DFT results

compound; symmetry; theory; result
tetragonal NbP; I4_1md, no. 109; DFT (PBEsol); "unit cell volume 124.3 Å³; number of atoms in the cell 8"
rhombohedral RhIr; R-3m, no. 166; DFT (PBEsol); "unit cell volume (hexagonal axes) 82.61 Å³; number of formula units Z 3"
BiMgTaO6; P-421m; DFT (r2SCAN); "unit cell volume (Z = 4) 434.9 Å³; volume per atom 12.08 Å³"
triclinic ZnAg2SrF8; P-1, no. 2; DFT (r2SCAN); "unit cell volume (Z = 1) 169.3 Å³; volume per atom 14.11 Å³"
ScTi5N6; C2/m; DFT (r2SCAN); unit cell volume (Z = 2) 233.8 Å³
CoMn4O8; C2/m; r²SCAN+U; "unit cell volume 292.8 Å³; number of atoms in the cell 26"
tetragonal Mg2PdY3; P4/mmm, no. 123; DFT (r2SCAN); "unit cell volume 151.9 Å³; number of atoms in the cell 6"
monoclinic Y3CH; C2/m, no. 12; DFT (r2SCAN); unit cell volume (Z = 4) 399.6 Å³
tetragonal MoW3O12; P4, no. 75; MACE-MPA-0 (machine-learned potential); "unit cell volume (16 atoms) 230.0 Å³; volume per atom 14.38 Å³"
CuGa7As6Te2; P-4m2; DFT (r2SCAN); "unit cell volume 381.9 Å³; number of formula units Z 1"
cubic SnInCu4; F-43m, no. 216; DFT (r2SCAN); "unit cell volume (Z = 4) 359.0 Å³; volume per atom 14.96 Å³"
rhombohedral Al3MoHf2; R-3m, no. 166; PET-OMat-S (machine-learned potential); "unit cell volume (hexagonal axes) 316.6 Å³; number of atoms in the cell 18"